HSE run on Ba₂SnGeO₆ in P2₁ finished: unit cell volume (20 atoms) = 356.1 Å³
MACE-MPA-0 (machine-learned potential) run on MnFe2PtNi8 in Pmmm finished: unit cell volume = 140.5 Å³, number of formula units Z = 1, volume per atom = 11.70 Å³
GGA-PBEsol run on Ga2NAs in P-4m2 finished: unit cell volume (Z = 2) = 133.1 Å³
r2SCAN+rVV10 run on MnS in P4₂/mnm finished: unit cell volume = 174.5 Å³, number of formula units Z = 4
r²SCAN run on La₂MoCrC₃ in Cm finished: unit cell volume = 223.0 Å³, number of atoms in the cell = 14
r2SCAN+rVV10 run on K₅(O₂)Br₃ in P4/mmm finished: unit cell volume = 297.5 Å³, number of formula units Z = 1
r2SCAN+rVV10 run on Ba₂BrCl₃ in Pn-3m finished: unit cell volume = 403.7 Å³, number of formula units Z = 2
r²SCAN run on SrRu₂Se₆ in P-31m finished: unit cell volume = 205.5 Å³, number of atoms in the cell = 9
HSE12s run on BaZnGa2 in Cmcm finished: unit cell volume (Z = 4) = 399.0 Å³
r²SCAN run on SrScMg2In4 in R-3m finished: unit cell volume (hexagonal axes, Z = 3) = 639.8 Å³
GGA-PBEsol run on CrNiP in P-62m finished: unit cell volume = 98.02 Å³, number of formula units Z = 3, volume per atom = 10.89 Å³
PET-OMAD-S (machine-learned potential) run on Mo₆C₅ in C2/m finished: unit cell volume = 234.6 Å³, number of formula units Z = 2
r2SCAN+rVV10 run on Sc₁₈Sb₄N₁₇ in P-3m1 finished: unit cell volume = 520.3 Å³, number of formula units Z = 1, volume per atom = 13.34 Å³
r²SCAN run on V₃Fe₅Zn₂ in P4/nmm finished: unit cell volume = 255.2 Å³, number of formula units Z = 2
r²SCAN run on ZnSe in R3m finished: unit cell volume (hexagonal axes, 24 atoms) = 545.7 Å³
GGA-PBE run on Nb₃Ga₂ in P4/mbm finished: unit cell volume (10 atoms) = 169.3 Å³
DFT-LDA run on WMoP₂I₂ in P-6m2 finished: unit cell volume (6 atoms) = 115.9 Å³
GGA-PBEsol run on Ba₂TaNbO₇ in Amm2 finished: unit cell volume = 640.5 Å³, number of formula units Z = 4
DFT-LDA run on hexagonal ReB2 in P63/mmc finished: unit cell volume = 53.04 Å³, number of atoms in the cell = 6
GGA-PBE run on LuAuSSe in I41md finished: unit cell volume = 368.5 Å³, number of atoms in the cell = 16
r²SCAN run on Y2Mg2O5 in P-3m1 finished: unit cell volume (72 atoms) = 902.9 Å³
r²SCAN run on AgZnGa2 in Cmcm finished: unit cell volume (16 atoms) = 282.7 Å³, volume per atom = 17.67 Å³
DFT-LDA run on K₂CaI₄ in I4/mmm finished: unit cell volume (14 atoms) = 600.2 Å³
SevenNet-l3i5 (machine-learned potential) run on KMg₄SbBi₂ in P4/mmm finished: unit cell volume = 255.5 Å³, number of formula units Z = 1
rVV10 run on GeS₂ in P6₃mc finished: unit cell volume (Z = 2) = 122.5 Å³, volume per atom = 20.41 Å³
r²SCAN run on Sc₂InYN₄ in P2/m finished: unit cell volume (8 atoms) = 100.6 Å³, volume per atom = 12.58 Å³
GGA-PBEsol run on MnP-type FeP in Pnma finished: unit cell volume (8 atoms) = 87.74 Å³
r2SCAN+rVV10 run on NaAgS₅ in P2/c finished: unit cell volume = 324.5 Å³, number of atoms in the cell = 14, volume per atom = 23.18 Å³
r²SCAN run on K₃YSi₂O₇ in P6₃/mmc finished: unit cell volume = 407.2 Å³, number of formula units Z = 2, volume per atom = 15.66 Å³
GGA-PBE run on Sn2GeS3 in P-3m1 finished: unit cell volume (6 atoms) = 139.6 Å³
GGA-PBEsol run on Pd₂Ag₂Al in I4/mmm finished: unit cell volume (Z = 2) = 151.3 Å³
GGA-PBEsol run on Al₄NAs₂Sb in Pmm2 finished: unit cell volume = 160.6 Å³, number of atoms in the cell = 8, volume per atom = 20.08 Å³